Formula	Symmetry	Method	Remark	Result
Ni6InSb	P-6m2	MACE-MPA-0 (machine-learned potential)	-	cell volume V (Z = 1) 103.4 Å³
Al1 B1 P2	P3m1	PET-OMAD-S (machine-learned potential)	-	cell volume V (Z = 1) 62.92 Å³
Fe3Co2Ni	P4/mmm	EAM (force field)	-	cell volume V (6 atoms) 68.55 Å³
CsKTl2O2	P-1	PBEsol	-	cell volume V (12 atoms) 308.3 Å³
Br6 Fe2 I2 Na1	P-1	r²SCAN+U+rVV10	-	cell volume V 399.7 Å³; number of atoms in the cell 11
Ga1 Lu1 Ni4	F-43m	PET-OMat-S (machine-learned potential)	-	cell volume V 321.6 Å³; number of atoms in the cell 24
cubic InN	-	r²SCAN+rVV10	-	cell volume V 123.8 Å³; number of formula units Z 4
Co2 Fe1 K5 O6	I-42d	PBE+U	-	cell volume V (56 atoms) 1029 Å³
Cd2Ge2As3P	C2	r²SCAN	-	cell volume V 392.3 Å³; number of formula units Z 2
Al1 V2	Immm	r²SCAN	-	cell volume V 345.4 Å³; number of formula units Z 8; volume per atom 14.39 Å³
NiVO4	C2/m	r²SCAN+U	-	cell volume V 266.6 Å³; number of formula units Z 4
Pt	P63/mmc	r²SCAN	-	cell volume V 61.52 Å³; number of atoms in the cell 4
SrTiO3	R3m	MACE-MPA-0 (machine-learned potential)	-	cell volume V (hexagonal axes) 185.6 Å³; number of formula units Z 3
Pb3 S2 Se1	Cm	PET-OMAD-S (machine-learned potential)	doubtful	cell volume V 319.7 Å³; number of atoms in the cell 12
Al3 As2 P1	P3m1	PBEsol	-	cell volume V (6 atoms) 132.4 Å³
Hg1 I2 N1 Sb1	Amm2	rev-vdW-DF2	-	cell volume V (10 atoms) 328.4 Å³